DFT results

## ZrSc2PbO6 [R32]
MACE-MPA-0 (machine-learned potential) results
conventional cell volume (hexagonal axes): 394.6 Å³
number of formula units Z: 3

## Mo3Rh2Cu3 [R32]
HISS results
conventional cell volume (hexagonal axes): 328.2 Å³
number of formula units Z: 3

## Cu [Fm-3m]
DFT-PBE results
conventional cell volume (4 atoms): 47.35 Å³

## Pb3SeTe2 [P-3m1]
DFT-PBEsol results
conventional cell volume: 189.4 Å³
number of atoms in the cell: 6
volume per atom: 31.56 Å³

## K2BeICl3 [P21]
DFT-r2SCAN results
conventional cell volume (14 atoms): 436.7 Å³

## BiAg3Te4 [P2/m]
r2SCAN+rVV10 results
conventional cell volume: 230.8 Å³
number of atoms in the cell: 8

## CsAsP2Se7 [C2]
r2SCAN+rVV10 results
conventional cell volume (22 atoms): 641.1 Å³

## BiNaO2 [P4mm]
DFT-PBE results
conventional cell volume: 67.61 Å³
number of atoms in the cell: 4
volume per atom: 16.90 Å³

## Mn3B4 [Immm]
r2SCANh results
conventional cell volume (14 atoms): 115.9 Å³

## MoBiO4 [Pna21]
DFT-r2SCAN results
conventional cell volume: 323.5 Å³
number of atoms in the cell: 24
volume per atom: 13.48 Å³

## Al4GaB3N8 [P3m1]
rev-vdW-DF2 results
conventional cell volume (16 atoms): 211.4 Å³

## InBiS2 [R-3m]
DFT-HSE06 results
conventional cell volume (hexagonal axes): 317.4 Å³
number of formula units Z: 3
volume per atom: 26.45 Å³

## ScLiRb2F6 [Fm-3m]
DFT-PBEsol results
conventional cell volume: 571.0 Å³
number of formula units Z: 4

## Ti5AlC3H [R3m]
r2SCAN+rVV10 results
conventional cell volume (hexagonal axes): 345.6 Å³
number of atoms in the cell: 30

## NbTaMg4O9 [P3c1]
MACE-MPA-0 (machine-learned potential) results
conventional cell volume (30 atoms): 336.9 Å³
volume per atom: 11.23 Å³

## Zr2InBa3O9 [P-3m1]
DFT-r2SCAN results
conventional cell volume (15 atoms): 226.1 Å³
volume per atom: 15.07 Å³

## hexagonal Gd2O3 [P-3m1]
PET-OMat-S (machine-learned potential) results
conventional cell volume (5 atoms): 72.34 Å³

## HfCaF6 [P3]
DFT-r2SCAN results
conventional cell volume (Z = 2): 315.2 Å³

## Mg2BO3F [Pnma]
DFT-r2SCAN results
conventional cell volume (Z = 4): 271.3 Å³

## In2Ni2Sr [I4/mmm]
DFT-HSE06 results
conventional cell volume: 210.0 Å³
number of atoms in the cell: 10

## LuYO3 [P63/mmc]
r2SCAN0 results
conventional cell volume: 145.3 Å³
number of formula units Z: 2

## CdSiS3 [P3m1]
PBE+D3(BJ) results
conventional cell volume (5 atoms): 95.19 Å³

## Hg3NaF8 [Pm-3m]
DFT-r2SCAN results
conventional cell volume (Z = 1): 163.6 Å³

## Mg2CdO3 [P2/m]
DFT-r2SCAN results
conventional cell volume: 129.2 Å³
number of atoms in the cell: 12

## SnTiPb2O6 [Pmm2]
DFT-PBEsol results
conventional cell volume (10 atoms): 131.5 Å³
volume per atom: 13.15 Å³

## ZnCd3S2Se2 [R3m]
DFT (LDA) results
conventional cell volume (hexagonal axes): 581.4 Å³
number of formula units Z: 3
volume per atom: 24.23 Å³

## Sn4Ag [I4/mmm]
DFT-r2SCAN results
conventional cell volume: 252.4 Å³
number of formula units Z: 2

## In2AsP [P-4m2]
r2SCAN+D3(BJ) results
conventional cell volume: 106.8 Å³
number of formula units Z: 1

## Mo5Ta [C2/m]
DFT-PBEsol results
conventional cell volume (Z = 2): 187.9 Å³

## Ru5Nd2B4 [Fmmm]
DFT-r2SCAN results
conventional cell volume (44 atoms): 620.0 Å³

## LiSc2Ti2N5 [P42/n]
DFT-HSE06 results
conventional cell volume (Z = 4): 402.8 Å³

## Zn7Mg13Sb4O28F4 [I-42m]
DFT-r2SCAN results
conventional cell volume (112 atoms): 1250 Å³
volume per atom: 11.16 Å³